First-principles data

thorium nitride iodide (P4/nmm) by vdW-DF3-opt2 → net magnetic moment 0.00 μB/formula unit
K2SnAs2 (Ibam) by r²SCAN+rVV10 → magnetic moment 0.00 μB/formula unit
Ba2RhAu (Amm2) by r²SCAN+rVV10 → total magnetic moment 0.00 μB per formula unit
Al2Si2O5(OH)4 (P1) by r²SCAN+rVV10 → magnetic moment 0.00 μB per formula unit
La2ZnNiO6 (R-3) by r²SCAN+U → magnetic moment 0.00 μB/formula unit
Co13Pt3 (P-6m2) by DFT (r2SCAN) → magnetic moment 25.66 μB/formula unit
molybdenum monophosphide (P63/mmc) by DFT (r2SCAN) → total magnetic moment 0.00 μB/formula unit
calcium difluoride (Fm-3m) by DFT (r2SCAN) → total spin moment 0.00 μB/formula unit
As2TeSe2 (C2/m) by r²SCAN+rVV10 → total magnetic moment 0.00 μB per formula unit
La16ZnNi7Ir8O48 (P-1) by r²SCAN+U (remark: the magnetic order is undecided) → total magnetic moment per formula unit 6.00 μB
Cu3VS3 (C2/m) by r²SCAN+rVV10 → magnetic moment per formula unit 2.00 μB
V2BC (Cmcm) by DFT (r2SCAN) → total spin moment 0.00 μB per formula unit
ThGe (Fm-3m) by DFT (r2SCAN) → total magnetic moment 0.00 μB/formula unit
CsV3F10 (Pmma) by PBE+U → magnetic moment 0.00 μB per formula unit
K3Fe(SO4)3 (R-3) by r²SCAN+U → total magnetic moment 0.00 μB per formula unit
EuY2Ni (Pnma) by PBE+U (remark: another spin order may be lower) → net magnetic moment 7.57 μB per formula unit